DFT results

Formula, Symmetry, Functional, Result
LaVMnB6, Imm2, r2SCAN meta-GGA, unit cell volume (18 atoms) 177.7 Å³
GeSi2, C2/m, DFT (PBE), cell volume (Z = 8) 516.3 Å³; volume per atom 21.51 Å³